First-principles data

| Compound | Space group | Case | Theory | Remark | Result |
|---|---|---|---|---|---|
| GaO2H (100)/RbNdSe2 (0001) stack, lattice match 2 | - | - | r2SCAN+rVV10 with HSE06 band edges | 4f levels left out | VBO (GaO2H relative to RbNdSe2) -4.94 eV; CBO (GaO2H relative to RbNdSe2) -1.92 eV |
| monoclinic ErSmTl2Se4 | P2/m, No. 10 | - | r2SCAN+rVV10 | - | 6s-projected electron count per Tl site in the occupied bands 1.9; centre of gravity of the occupied Tl 6s states with respect to the top of the valence band -4.98 eV; 6p-projected electron count per Tl site in the occupied bands 0.9; 5d-projected electron count per Sm site in the occupied bands 1.8; 5d-projected electron count per Er site in the occupied bands 1.8; 4p-projected electron count per Se site in the occupied bands 4.6 |
| rhombohedral MgScB | R-3m, No. 166 | - | DFT-r2SCAN | - | Sc 3d partial density of states at the Fermi level per eV per Sc atom 1.25; B 2p partial density of states at the Fermi level per eV per B atom 0.13 |
| Zr3ZnAl2 | P4/mmm | - | DFT-r2SCAN | - | compression modulus 108 GPa |
| cubic TaBaO3 | Pm-3m, No. 221 | - | DFT-r2SCAN | - | D_calc 8.879 g/cc; mean NN distance 2.215 angstrom; unit-cell parameter a 4.092 angstrom; average distance from the Ba site to its 12 nearest neighbors 2.893 angstrom |
| orthorhombic Li2Se2O7 | Pnma, No. 62 | - | r2SCAN+SOC | - | valence-band spin-splitting energy 0.00 meV; valence-band spin-splitting constant 0.00 eV Å; conduction band spin-splitting energy 0.00 meV; k-linear conduction-band spin-splitting coefficient 0.00 eV Å |
| tetragonal Ga2PdIrSr | P4/nmm, No. 129 | - | DFT-r2SCAN | metallic, and in good metals electrons carry most of the heat | ratio of bulk to shear moduli (K/G) 2.88; P-wave velocity VP 4.01 km/s; vt 1.95 km/s; average sound velocity 2.19 km/s; T_Debye 243 K; minimum lattice thermal conductivity κ_min 0.61 W/(m K) |
| hexagonal Ga2Sc | P6/mmm, No. 191 | - | DFT-r2SCAN | - | DOS within ~0.4 eV of EF 0.371 states/eV per atom |
| monoclinic CaSr2BaSe4 | P2/m, No. 10 | absolute temperature 600 K | r2SCAN+rVV10 | - | lattice contribution to the thermal conductivity along a within one grain of size 100 nm 1.7 W/(m K); intragrain lattice thermal conductivity along b for a grain size of 100 nm 1.9 W/(m K); c-axis κph within one 100 nm crystallite 1.7 W/(m K) |
| alpha-TeO2 | P41212 | interstitial H, in the growth that favours it most | r2SCAN with HSE06 band edges | - | defect formation energy with EF halfway between the VBM and CBM 0.60 eV |
| hexagonal Ga2SrBaSi2 | P6_3/mmc, No. 194 | - | DFT-r2SCAN | - | dNN(Ga–Si) 2.43 angstrom; dNN(Sr–Ga) 3.36 angstrom; dNN(Ba–Si) 3.52 angstrom |
| tetragonal AlAg2Sc3 | P4/mmm, No. 123 | - | DFT-r2SCAN | - | g(EF) 0.53 per eV per atom |
| tetragonal IrMnYSi2 | I-4m2, No. 119 | - | DFT-r2SCAN | - | normalized volume derivative of the magnetic moment, (V/M)(dM/dV) 0.87; K 149 GPa |
| CoIr | P-6m2 | - | DFT-r2SCAN | - | E_f 0.01 eV per atom |
| monoclinic Al4P6S18 | C2, No. 5 | neutral vacant P site, Wyckoff position 4c at (0.15, 0.18, 0.83), P-rich limit | r2SCAN+rVV10 | ends as S on P's site beside a vacancy of S | unrelaxed E_form 6.13 eV; ΔM_tot 1 μ_B |
| Sr2Pd2Al | Fdd2 | - | DFT-r2SCAN | - | TCR at 300 K 0.35 % per K; specific electrical resistance at 77 K 14 uOhm cm; ρ_wire (8 nm, 300 K, best of three axes) 75 uOhm cm; current-weighted electron mean free path at 300 K 5.0 nm; transport relaxation time τtr (Drude model, 300 K) 11 fs; Wiedemann–Franz estimate of κe at T = 300 K 9.6 W/(m K) |
| tetragonal Al5Ir2Nb | I4/mmm, No. 139 | - | SCAN+rVV10 | - | E_f -0.81 eV per atom |
| Zr6Al2O | Fm-3m | partner: Mg(0001) | r2SCAN+rVV10 | - | r2SCAN+rVV10 work of adhesion Wad with Mg(0001) 2.50 J m-2; wetting ratio with the magnesium (0001) surface calculated using r2SCAN with the rVV10 van der Waals correction 1.77 |
| Ru2TaIn | P4/mmm | - | DFT-r2SCAN | - | ε2 at 0.5 eV excluding the intraband (Drude) term 28; ε2 at 0.75 eV excluding the intraband (Drude) term 18; ε2 at 1 eV excluding the intraband (Drude) term 15; ε2 at 1.25 eV excluding the intraband (Drude) term 18; ε2 at 1.5 eV excluding the intraband (Drude) term 17; ε2 at 2 eV excluding the intraband (Drude) term 23 |
| tetragonal Mn2SrAsP | I4mm, No. 107 | - | DFT-HSE06 | - | calculated band-gap energy 1.06 eV |
| tetragonal Co2YGe2 | I4/mmm, No. 139 | wavelength: 633, thickness: 10 | PBEsol, for the best-conducting or the mean polarisation | - | energy ħω_pl of the lowest plasma resonance (highest-conductivity or mean polarisation) 1.70 eV |
| Sr2LaTaO6 | C2/m | - | DFT-r2SCAN | - | atomic volume 15.2 Å³/atom |
| Cu3In2GaO6 | C2/m | temperature: 300, grain: 50 | DFT-HSE06 | - | c-axis κl at T = 300 K obtained by solving the BTE at the HSE06 level 33.73 W/(m K); bulk-normalised phonon thermal conductivity κph/κph,bulk at grain size d = 50 nm and T = 300 K (HSE06) 30 % |
| monoclinic IrCoV2Ge2 | Pm, No. 6 | - | r2SCAN shifted to the HSE06 gap | - | calculated energy difference ΔE (absorption onset minus band gap) 0.42 eV; photon energy hν at the 10 per micron onset of direct absorption 2.08 eV; direct-transition absorption coefficient α(589 nm) 13 per μm; theoretical maximum power conversion efficiency of a 0.5 μm thick solar cell from direct absorption 22.6 % |